We ran DFT-PBEsol on NaTbSe2 in R-3m, No. 166 ((11-20)-plane biaxial strain: +1.5%) and found that its c is 20.94 Å, its crystal density is 5.483 g/cm3, its nearest-neighbor distance averaged over all atoms is 2.902 Å, its minimum first-shell distance around Se is 2.859 Å, its longest Se bond length in the first coordination shell is 3.076 Å and its strain perpendicular to the (11-20) plane is -0.776 %. When unstrained NaTbSe2 (NaFeO2 type, R-3m) is measured, a = 4.142, c = 20.8 Å.
We ran DFT-PBEsol on Li2GeMoN4 in I-4, No. 82 ((001)-plane biaxial strain: +2%) and found that its lowest optical-branch frequency at the BZ center (negative for an imaginary mode) is 235.7 1/cm.
When LuNbO4 in P4/nbm, No. 125 is calculated with DFT-PBEsol (remark: doubtful), the hole effective mass (harmonic mean over directions) is 1.829 m_0.
We ran DFT (r2SCAN) on a pair made of a Cl-on-S substitution and a missing S atom in zinc-blende ZnS and found that its binding energy Eb for Cl_S⁺¹ + V_S⁺² ⇌ (Cl_S-V_S)⁺³ (energy released on pairing) is -0.83 eV and its binding energy Eb for Cl_S⁺¹ + V_S⁰ ⇌ (Cl_S-V_S)⁺¹ (energy released on pairing) is 0.22 eV.
We ran r²SCAN with HSE06 band edges on antisite S on the In sublattice in roquesite (CuInS2) and found that its (+1/0) CTL above the VBM is 0.43 eV, its (+1/0) CTL below the CBM is 0.76 eV, its (0/-1) CTL above the VBM is 0.83 eV and its (0/-1) CTL below the CBM is 0.36 eV.
We ran DFT (r2SCAN) on Y5Sc in P-62m, No. 189 (remark: metallic, and in good metals electrons carry most of the heat) and found that its K/G is 1.49, its longitudinal wave velocity is 4.43 km/s, its S-wave velocity VS is 2.63 km/s, its vm is 2.92 km/s, its characteristic Debye temperature Θ is 273 K and its κL,min is 0.53 W m⁻¹ K⁻¹.
We ran DFT (r2SCAN) on Sc4CSe3 in Cmmm, No. 65 and found that its bulk modulus B0 is 99 GPa.
When ZnCd3Se4 in Amm2 is calculated with SevenNet-0 (machine-learned potential), the maximum phonon frequency at Γ (simulation cell) is 193.9 1/cm and the formation energy referenced to the P42/mnm phases of CdSe and ZnSe is 9.508 meV atom⁻¹.
We ran DFT-PBEsol on CaMnS2O8 in C2/m, No. 12 (remark: doubtful: two programs disagree under PBEsol) and found that its lowest optical-branch frequency at the BZ center (negative for an imaginary mode) is -25.09 1/cm.
When Zr6Pt2P in P-62m, No. 189 is calculated with DFT (r2SCAN), the elastic constant C11 is 179 GPa, the elastic constant C12 is 151 GPa, the elastic constant C13 is 119 GPa, the elastic constant C33 is 175 GPa and the elastic constant C44 is 45.4 GPa.
We ran DFT (r2SCAN) on ZrZnGe2 in P4/nmm, No. 129 and found that its 4d-projected local density of states at the Fermi level per eV per zirconium atom is 0.21, its 3d-projected local density of states at the Fermi level per eV per zinc atom is 0.005, its 4s-projected local density of states at the Fermi level per eV per germanium atom is 0.020 and its 4p-projected local density of states at the Fermi level per eV per germanium atom is 0.12.
When Au8ZnAl2 in P-1 is calculated with DFT (r2SCAN), the mean Au Bader volume is 20.6 Å^3, the mean Zn Bader volume is 12.1 Å^3 and the mean Al Bader volume is 6.0 Å^3.